crystal; space group; case; theory; result
Ca3IrSr; C2/m; -; r2SCAN; "shear modulus of elasticity 16.5 GPa; E-modulus 41.2 GPa; Poisson's coefficient ν 0.25; volumetric mass density 3.75 g/cm³; hydrostatic bulk modulus 26.4 GPa; universal anisotropy factor AU 0.30"
NiPd; P3m1; (11-20) face, t_film = 6.6 Å; HSE06; work function 4.46 eV